DFT results

| Compound | Method | Conduction band offset ΔEc (positive if lower in GaP) [eV] | Valence band offset ΔEv (positive if lower in In0.3125Ga0.6875P) [eV] | Calculated band gap of GaP [eV] | Calculated band gap of In0.3125Ga0.6875P [eV] |
|---|---|---|---|---|---|
| GaP/InxGa1−xP (x = 0.3125) heterojunction, coherently strained to (001)-oriented GaP | HSE06 + SOC | -0.0832 | -0.158 | 2.22 | 1.98 |